Cd3Zn5Hg2S2Te8 (P1, No. 1) | DFT (PBEsol) | conventional cell volume (20 atoms): 576.3 Å³
Bi2TeS2 (Pnma) | r2SCAN meta-GGA | cell volume V: 588.4 Å³ | number of formula units Z: 4
NiPtGeSi (Pmc2_1, No. 26) | DFT (PBEsol) | unit cell volume: 112.2 Å³ | number of atoms in the cell: 8
PdP2S6 (C2, No. 5) | r²SCAN+rVV10 | unit cell volume: 375.1 Å³ | number of atoms in the cell: 18 | volume per atom: 20.84 Å³
Li3PS4 (I-42m, No. 121) | optB88-vdW | volume of the unit cell (16 atoms): 315.7 Å³
PtNi5Co4 (Amm2, No. 38) | r2SCAN meta-GGA | unit cell volume (Z = 2): 223.1 Å³
AlInLi2Se4 (I-4, No. 82) | DFT-LDA | unit cell volume (16 atoms): 376.0 Å³
GdCe2O3 (P-3m1, No. 164) | SevenNet-0 (machine-learned potential) | unit cell volume: 90.87 Å³ | number of atoms in the cell: 6 | volume per atom: 15.14 Å³